Computed values

We ran r²SCAN+rVV10 on BaAg2GeS4 [P3121] and found that its magnetic moment is 0.00 μB per formula unit.
When MgTa4C5 [I4/m] is calculated with r2SCAN meta-GGA, the magnetic moment is 0.00 μB per formula unit.
When Ga4GeAs3 [P-43m] is calculated with r2SCAN meta-GGA, the magnetic moment is 0.00 μB per formula unit.
We ran r²SCAN+D4 on Li4F3 [R-3m] and found that its magnetic moment is 0.00 μB per formula unit.
We ran r2SCAN meta-GGA on Ta2Ge [P-62m] and found that its magnetic moment is 0.00 μB per formula unit.
We ran r2SCAN meta-GGA on OsIrAl3 [I4mm] and found that its magnetic moment is 0.00 μB per formula unit.
We ran optB88-vdW on MgCoIrSn [F-43m] and found that its magnetic moment is 0.40 μB per formula unit.
We ran r²SCANh on Li2ScHfN3 [R3m] and found that its magnetic moment is 0.00 μB per formula unit.
We ran r2SCAN meta-GGA on La2SbAs [R-3m] and found that its magnetic moment is 0.00 μB per formula unit.
When Tm2GeS [R-3m] is calculated with r2SCAN meta-GGA (remark: 4f moments left out), the magnetic moment is 0.00 μB per formula unit.
When GdLuAu2Si2 [P-6m2] is calculated with r2SCAN meta-GGA, the magnetic moment is 0.00 μB per formula unit.
When Nb5S8 [C2/m] is calculated with r²SCAN+rVV10, the magnetic moment is 0.00 μB per formula unit.
When Mn2O2F [Imma] is calculated with r2SCAN meta-GGA, the magnetic moment is 0.77 μB per formula unit.
We ran r2SCAN meta-GGA on TaHgPbBi [P4/nmm] and found that its magnetic moment is 0.00 μB per formula unit.
When TbOF [R-3m] is calculated with HSE06 hybrid DFT (remark: other calculations of this phase find no net moment), the magnetic moment is 6.0 μB per formula unit.
When Nb2W2Fe3 [P6/mmm] is calculated with r2SCAN meta-GGA, the magnetic moment is 0.00 μB per formula unit.
When CoNi5 [P-62m] is calculated with r2SCAN meta-GGA, the magnetic moment is 5.53 μB per formula unit.
When FeSi2 [Cmce] is calculated with r2SCAN meta-GGA, the magnetic moment is 0.00 μB per formula unit.
When ZrBr [R3m] is calculated with DFT (PBE), the magnetic moment is 0.23 μB per formula unit.
When FeNi2ZnN [P4/mmm] is calculated with r2SCAN meta-GGA (remark: other calculations of this phase find no net moment), the magnetic moment is 2.7 μB per formula unit.
When NbCr2RuN2 [P4mm] is calculated with DFT (PBEsol), the magnetic moment is 0.49 μB per formula unit.
We ran r2SCAN meta-GGA on Fe2SeTe [P-6m2] (remark: another spin order may be lower) and found that its magnetic moment is 5.42 μB per formula unit.
When Mn4CoPb2 [I4/mcm] is calculated with r2SCAN meta-GGA, the magnetic moment is 16.99 μB per formula unit.
When Na2SnS3 [Cc] is calculated with DFT (PBEsol), the magnetic moment is 0.00 μB per formula unit.